Calculated properties

According to BEEF-vdW, a 2D form of Pd5SnSe2 (I4/mmm, tetragonal) (1 layer) has a cleaving energy of 0.3 J m-2. At the r²SCAN+D3(BJ)-ATM level, a sheet of NbMo2Se6 (Cm) (1 layer) shows a cleaving energy of 0.4 J m-2. According to rVV10, a 2D form of Sb2S3 (P2_1/m, monoclinic) (3 layers) has a cleaving energy of 0.4 J m-2. At the r²SCAN+D3(BJ) level, a 2D form of ordered Hf0.6Ti0.4S0.8Se1.2 (Cm, monoclinic) (2 layers) shows a cleaving energy of 0.4 J m-2. According to r²SCAN+D3(BJ), a 2D form of Hf2PtSe3Te3 (Cm, monoclinic) (1 layer) has a cleaving energy of 0.3 J m-2. According to rev-vdW-DF2, a sheet of TlF (Pbcm) (2 layers) has a cleaving energy of 0.2 J m-2. According to r²SCAN+D3(BJ), a sheet of As2Se3 (P-3m1) (3 layers) has a cleaving energy of 0.3 J m-2. According to r²SCAN+rVV10, a 2D form of lizardite-1T (Mg3H4Si2O9) (1 layer) has a cleaving energy of 0.6 J m-2.